Task: estimate the HISS result for CdZn4S3Te2 (R3m) (-1.5% biaxial strain in the (11-20) plane).
Answer: V/N 23.7 A^3/atom

Q: What does r²SCAN give for YNi₄In (#65)?
A: The V/N is 15.0 A^3/atom.